Compound; Symmetry; Case; Functional; Au quadrupole splitting [mm/s]
cubic BaSr₃Au; Pm3̄m; 197Au Mössbauer resonance; r²SCAN; 0.00